Simulation summary

| Compound | Space group | Theory | Incompressibility [GPa] |
|---|---|---|---|
| orthorhombic terbium rhodium germanide (TbRhGe2) | Immm, no. 71 | r2SCAN | 123 |
| orthorhombic gadolinium yttrium vanadium oxide (Gd3YV4O16) | C222, no. 21 | r²SCAN+U | 135 |